gallium nitride GaN; DFT-PBEsol; mean lattice thermal conductivity at 300 K: 224.7 W/(m K); lattice thermal conductivity across the c axis at 300 K: 226.1 W/(m K); lattice thermal conductivity along the c axis at 300 K: 222.0 W/(m K); mean lattice thermal conductivity at 300 K with a single isotope of each element: 304.1 W/(m K) [measured: thermal conductivity = 2.3 W/(cm K) (wurtzite), thermal conductivity = 2 W/(cm K) (single crystal, 1e+18 carriers per cm³, in the basal plane, 298 K, n-type, laser flash), thermal conductivity = 200 W/(m K) (single crystal, 1e+18 carriers per cm³, along c, 298 K, n-type, laser flash)]
CaMg2AsP (P3m1), 1 + 1 superlattice; PET-MAD-S 1.6 (machine-learned potential); mean lattice thermal conductivity at 300 K: 5.919 W/(m K); lattice thermal conductivity across the c axis at 300 K: 6.612 W/(m K); lattice thermal conductivity along the c axis at 300 K: 4.534 W/(m K); mean lattice thermal conductivity at 300 K with a single isotope of each element: 6.010 W/(m K)
La2VAsO8 (I-4m2); PET-OMAD-S (machine-learned potential); mean lattice thermal conductivity at 300 K: 2.928 W/(m K); lattice thermal conductivity across the c axis at 300 K: 2.122 W/(m K); lattice thermal conductivity along the c axis at 300 K: 4.538 W/(m K); mean lattice thermal conductivity at 300 K with a single isotope of each element: 2.931 W/(m K)
cubic calcium fluoride CaF2 (Fm-3m); DFT-PBEsol (remark: doubtful: two programs disagree under PBEsol); mean lattice thermal conductivity at 300 K: 9.535 W/(m K); mean lattice thermal conductivity at 300 K with a single isotope of each element: 9.582 W/(m K) [measured: thermal conductivity = 9.71 W/(m K) (fluorite)]
CaGa2S4 (Cccm); PET-OMat-S (machine-learned potential); mean lattice thermal conductivity at 300 K: 2.157 W/(m K); mean lattice thermal conductivity at 300 K with a single isotope of each element: 2.173 W/(m K)
tetragonal gallium aluminum phosphide GaAlP2 (P-4m2), +3% uniaxial strain parallel to [100]; PET-OMat-S (machine-learned potential); mean lattice thermal conductivity at 300 K: 42.20 W/(m K); lattice thermal conductivity across the c axis at 300 K: 47.08 W/(m K); lattice thermal conductivity along the c axis at 300 K: 32.44 W/(m K); mean lattice thermal conductivity at 300 K with a single isotope of each element: 43.31 W/(m K)